With r²SCAN+U, we obtain for Ra₅Mn₂O₉ (space group Imm2, #44) a unit cell volume of 552.3 Å³ and a number of atoms in the cell of 32.